{"formula": "orthorhombic Mn3Al4Ge2", "sg": "Fdd2", "xc": "r2SCAN", "cell volume (Z = 8) [Å³]": 1018}
{"formula": "orthorhombic PdAl4", "sg": "Ccce", "xc": "PBE", "cell volume [Å³]": 354.4, "number of formula units Z": 4, "volume per atom [Å³]": 17.72}